DFT results

| Crystal | Symmetry | System | observed | Functional | Remark | Result |
|---|---|---|---|---|---|---|
| intermetallic Ta2IrPd6 | C2/m | - | - | r2SCAN | - | Ta 5d PDOS per atom integrated over occupied states 3.7; occupied Ta 5d band centre relative to E_F -3.37 eV; Ir 5d PDOS per atom integrated over occupied states 8.0; occupied Ir 5d band centre relative to E_F -3.32 eV; Pd 4d PDOS per atom integrated over occupied states 9.2; occupied Pd 4d band centre relative to E_F -3.35 eV |
| potassium silver plutonium chloride KAgPu2Cl8 | P2/m | - | - | r2SCAN+U | - | E above hull 59 meV atom⁻¹; theoretical density 4.13 g/cm^3 |
| Fe3Ge2O8 | P21/c | - | - | r2SCAN+U | without scattering by spins | κ_L along a at 300 K (BTE, r2SCAN+U) 6.28 W m-1 K-1; r2SCAN+U phonon thermal conductivity in the b direction at 300 K from the Boltzmann transport equation 7.50 W m-1 K-1; κ_L along c at 300 K (r2SCAN+U, phonon BTE) 6.25 W m-1 K-1; lattice thermal conductivity along the most conductive direction at 300 K (BTE, r2SCAN+U) 7.50 W m-1 K-1; r2SCAN+U BTE mean phonon thermal conductivity at 300 K neglecting phonon-isotope scattering 6.86 W m-1 K-1 |
| amorphous TiO2-Nb2O5 (molar ratio 83.7:16.3) | - | - | - | r2SCAN+rVV10 | a learned potential made the glass | glass-limit thermal conductivity at 300 K from Cahill's formula 1.1 W m-1 K-1; Cahill-Pohl minimum thermal conductivity at high temperature 1.3 W m-1 K-1; longitudinal speed of sound 5.79 km s⁻¹; shear wave velocity 3.09 km s⁻¹ |
| C18H24O2 | P-1 | - | - | r2SCAN+rVV10 | - | E above hull 119 meV atom⁻¹; cohesive energy E_c 4.73 eV atom⁻¹; theoretical density 1.28 g/cm^3 |
| CsTlGe2Te3 | P2_13 | - | - | r2SCAN+rVV10 | - | atomic volume 35.4 Å^3/atom |
| intermetallic BaCaSn | P4/nmm | at T = 600 K | - | r2SCAN | - | upper cut-off frequency enclosing 50% of the integrated spectral thermal conductivity κ(ω) 46 cm⁻¹; upper cut-off frequency enclosing 90% of the integrated spectral thermal conductivity κ(ω) 165 cm⁻¹ |
| strontium hafnium oxide Sr2Hf3O8 | C2/m | hafnium self-interstitial (Hf_{i}), under the most favorable growth conditions for the defect | - | r2SCAN with HSE06 band edges | - | formation energy (charge +4, Fermi level at VBM) -13.82 eV; formation energy (charge +3, Fermi level at VBM) -9.71 eV; formation energy (charge +1, Fermi level at VBM) 0.05 eV; formation energy (charge 0, Fermi level at VBM) 5.16 eV; formation energy (charge -1, Fermi level at VBM) 10.30 eV; formation energy (charge -2, Fermi level at VBM) 16.98 eV |
| indium gallium aluminum phosphide InGaAlP3 | C222_1 | in the InGaAlAs3 lattice | - | GW (G0W0 from r2SCAN) | - | calculated E_g 1.83 eV |
| nickel niobium antimonide Ni2NbSb | P6_3/mmc | - | - | r2SCAN | - | nearest-neighbour Ni–Ni distance 2.41 angstrom; shortest Ni–Sb bond length 2.52 angstrom; shortest Ni–Nb bond length 2.68 angstrom |
| intermetallic LaFeGa4 | Pmma | - | - | r2SCAN | - | elastic modulus c44 53.9 GPa; elastic modulus c55 31.6 GPa; elastic modulus c66 67.0 GPa |
| Ag7Ga5 | C2/m | - | - | r2SCAN | - | Ag 4d partial density of states at the Fermi level per eV per Ag atom 0.052; Ga 4s partial density of states at the Fermi level per eV per Ga atom 0.12; Ga 4p partial density of states at the Fermi level per eV per Ga atom 0.35 |
| Mn4NiAuN2 | P-6m2 | - | - | r2SCAN | - | density of electronic states at ε_F 0.34 per eV per atom |
| lanthanum scandium manganese germanide LaScMnGe2 | I-4m2 | - | - | r2SCAN | - | La 5d partial density of states at the Fermi level per eV per La atom 0.18; La 4f partial density of states at the Fermi level per eV per La atom 0.021; Sc 3d partial density of states at the Fermi level per eV per Sc atom 0.15; Mn 3d partial density of states at the Fermi level per eV per Mn atom 0.075; Ge 4s partial density of states at the Fermi level per eV per Ge atom 0.004; Ge 4p partial density of states at the Fermi level per eV per Ge atom 0.057 |
| Mn2Se3S | Pm | at 600 K | - | r2SCAN+rVV10 | - | 100 × F_cubic/F_harmonic at classical thermal displacements 26; 4ph percentage of the scattering rate of heat-carrying modes 9; Wigner coherence term as a percentage of total κ_L 1 |
| Ba3Ti3O6(BO3)2 | P-62m | - | - | r2SCAN shifted to the HSE06 gap | - | n(E ⊥ c) at 589 nm 2.06; refractive index at 589 nm for light polarized along c 2.21 |
| Ni3C | R-3c | (11-23) surface, no spin | - | r2SCAN | - | specific surface energy 2.08 J m-2 |
| intermetallic HfTi2Zn2Al2 | Cm | Cm configuration, 50% heteroatomic pairs | - | SevenNet-0 (machine-learned potential) | - | atomic volume 16.5 Å^3/atom |
| sulphur (S) | P2_12_12_1 | - | S (Fddd): Young's modulus = 19.5 GPa, bulk modulus = 7.8 GPa (298 K); S (amorphous, glassy): shear modulus = 2.1 GPa (273 K), Poisson's ratio = 0.379 (273 K); S (rhombic α, Fddd): density = 2.07 g/cm³ (293 K) | r2SCAN+rVV10 | - | shear modulus G 6.9 GPa; elastic modulus 16.8 GPa; Poisson ratio 0.21; theoretical density 2.17 g/cm^3; inverse volume compressibility 9.6 GPa; universal anisotropy index A^U 0.98 |
| bismuth scandium indium oxide BiScIn2O6 | R3 | - | - | r2SCAN | - | elastic modulus c15 7.4 GPa |
| intermetallic YZr2Cu | P4mm | - | - | r2SCAN | - | small-sphere absorption in water over the 400–700 nm range 18 μm²/μm³; small-sphere absorption in water over the 700–1350 nm range 4.2 μm²/μm³ |
| C18H26N4O12Zn | P-1 | - | - | r2SCAN+rVV10 | - | compression modulus 25 GPa |
| strontium tantalum oxide Sr5Ta4O15 | P-3c1 | - | - | r2SCAN | - | square root of the per-axis mean-square displacement (MSD) of Sr at 298 K 0.085 angstrom; square root of the per-axis mean-square displacement (MSD) of Ta at 298 K 0.056 angstrom; square root of the per-axis mean-square displacement (MSD) of O at 298 K 0.091 angstrom |
| intermetallic ScMgPd2Ga2 | P-3m1 | (10-11)-oriented surface, top layer Pd, then Ga | - | r2SCAN | - | work function φ 4.18 eV |
| rubidium gallium molybdenum oxide RbGaMo2O8 | P-3m1 | - | - | r2SCAN | - | V_zz(Rb) -4.33 ×10²¹ V/m²; Rb quadrupolar asymmetry parameter η_Q 0.00; magnitude of C_Q(Rb) 14.0 MHz; highest nuclear quadrupole resonance frequency of rubidium 6.99 MHz; V_zz(Ga) -0.41 ×10²¹ V/m²; Ga quadrupolar asymmetry parameter η_Q 0.00 |
| strontium yttrium niobate (Sr2YNbO6) | P2_1/c | neutral vacant niobium site (VNb), under niobium-rich conditions | - | r2SCAN | - | formation energy before relaxation 19.26 eV; change in total magnetic moment 1 μ_B |
| I41/amd YSi2(001) on P63mc BeO(10-10) | - | - | - | r2SCAN+rVV10 | - | shortest distance across the interface 2.06 angstrom; interfacial dipole shift 0.865 eV |
| Cd3BeTe4 | P-43m | interstitial H | - | DD-RSH-CAM | - | ε(1-/1+) − E_v 1.15 eV; E_c − ε(1-/1+) 1.30 eV |
| Na2LiTaNb2O6 | R3m | temperature: 300 | - | r2SCAN | - | r2SCAN BTE lattice thermal conductivity along c at 300 K 2.24 W m-1 K-1 |
| TaMn4Pt15 | P4/mmm | - | - | r2SCAN | - | net spin moment 0.95 μ_B/atom |
| Mg3Pt2AuGa3 | P-62m | - | - | r2SCAN | - | avg. Bader charge (Mg) 1.62 e; avg. Bader charge (Pt) -1.96 e; avg. Bader charge (Au) -1.51 e; avg. Bader charge (Ga) 0.19 e |
| iron cobalt antimonide FeCo3Sb12 | R-3 | - | - | r2SCAN | - | net spin moment 0.00 μ_B/atom |